DFT results

orthorhombic AlSi₂Tm₂ in Immm, No. 71 by r2SCAN meta-GGA => plasma energy 4.3 eV, root mean square Fermi speed 0.52 ×10⁶ m/s, coupling weighted logarithmic mean phonon energy 21 meV, coupling weighted root mean square phonon energy 28 meV, lambda times mean square phonon energy 360 meV², phonon energy below which half of lambda lies 23 meV
Hf₂Te (001) with a NbIr₃ (100) overlayer by r²SCAN+rVV10 => work of separation 2.92 J/m², shortest distance across 2.55 Å, contact potential 1.61 eV
orthorhombic In₂La₃ in Immm, No. 71 by r2SCAN meta-GGA => volume 32 Å³ per atom
Au4Ga2Sn in Cmmm by r2SCAN meta-GGA => states at Fermi level with spin-orbit coupling 0.36 per eV per atom
InGa5As3Sb3 in P3m1 by HSE06 hybrid DFT (remark: doubtful: the gap is so narrow that the bands may be inverted) => mean electron effective mass 0.03 electron masses
CdP₂ (010) with a BeS (110) overlayer by r²SCAN+rVV10 => work of separation 0.46 J/m², shortest distance across 2.23 Å, interface dipole 0.49 eV
Mg5BiSb2 in Immm by r²SCAN+rVV10 => electrons per atom (filled shells, Bi 6s) 1.9, band centre from the Fermi level (filled shells, Bi 6s) -10.84 eV, electrons per atom (filled shells, Bi 6p) 4.6, band centre from the Fermi level (filled shells, Bi 6p) -2.34 eV, electrons per atom (filled shells, Sb 5s) 1.8, band centre from the Fermi level (filled shells, Sb 5s) -9.50 eV
BaRh2Ga in R-3m by GGA-PBEsol => lowest optical phonon at the zone centre (negative if imaginary) 44.48 cm⁻¹, resistivity from phonons at 300 K (in the basal plane) 36.08 μΩ cm, resistivity from phonons at 300 K (along c) 178.1 μΩ cm, electron-phonon coupling constant λ 0.893, electrons' mean free path at 300 K 5.234 nm
monoclinic La₆Rh₃Sn in P2₁/m, No. 11 by r2SCAN meta-GGA => electrons per atom (filled shells, Sn 5s) 1.4, band centre from the Fermi level (filled shells, Sn 5s) -6.92 eV, electrons per atom (filled shells, Sn 5p) 2.9, band centre from the Fermi level (filled shells, Sn 5p) -1.47 eV
hexagonal Ca₃Ge₂In₃Pt in P-62m, No. 189 by r2SCAN meta-GGA => permittivity at 633 nm (ε1) 9.2, permittivity at 633 nm (ε2) 22
Sb2S3 in C2/m, at 300 K by r²SCAN+rVV10 => median free path (heat carriers) 17 nm, median speed (heat carriers) 1.9 km/s, median lifetime (heat carriers) 7.3 ps
monoclinic Rb₂Si₂O₅ (rubidium disilicate) in C2/c, No. 15 by r2SCAN meta-GGA => electron mass (along a) 0.46 m_e, electron mass (along b) 0.47 m_e, electron mass (along c) 0.52 m_e